Calculated properties

Task: estimate the r²SCAN result for MnPtTi₂ (P4/mmm, tetragonal).
Answer: critical temperature for superconductivity with Coulomb parameter μ* = 0.10 1.8 K and critical temperature for superconductivity with Coulomb parameter μ* = 0.16 0.57 K

Task: estimate the r²SCAN result for SrNi2Al9 (P6/mmm).
Answer: critical temperature for superconductivity with Coulomb parameter μ* = 0.10 0.24 K and critical temperature for superconductivity with Coulomb parameter μ* = 0.16 0.00 K

Q: What does PBEsol + spin-orbit coupling give for Pt₂SnY (P6₃/mmc, hexagonal)?
A: The critical temperature for superconductivity with Coulomb parameter μ* = 0.10 is 0.12 K and the critical temperature for superconductivity with Coulomb parameter μ* = 0.16 is 0.00 K.

Task: estimate the PBEsol + spin-orbit coupling result for Hf2TlC (P63/mmc).
Answer: critical temperature for superconductivity with Coulomb parameter μ* = 0.10 0.00 K and critical temperature for superconductivity with Coulomb parameter μ* = 0.16 0.00 K

Task: estimate the r²SCAN result for Ni₂SiZn₃ (Fd3̄m, cubic).
Answer: critical temperature for superconductivity with Coulomb parameter μ* = 0.10 0.00 K and critical temperature for superconductivity with Coulomb parameter μ* = 0.16 0.00 K

Task: estimate the PBEsol + spin-orbit coupling result for WP₂ (tungsten diphosphide) (Cmc2₁, orthorhombic).
Answer: critical temperature for superconductivity with Coulomb parameter μ* = 0.10 0.00 K and critical temperature for superconductivity with Coulomb parameter μ* = 0.16 0.00 K

Task: estimate the PBEsol + spin-orbit coupling result for ZrOs (Pm-3m).
Answer: critical temperature for superconductivity with Coulomb parameter μ* = 0.10 0.00 K and critical temperature for superconductivity with Coulomb parameter μ* = 0.16 0.00 K

Task: estimate the r²SCAN result for NiSi (nickel monosilicide) (Pmmn, orthorhombic).
Answer: critical temperature for superconductivity with Coulomb parameter μ* = 0.10 0.00 K and critical temperature for superconductivity with Coulomb parameter μ* = 0.16 0.00 K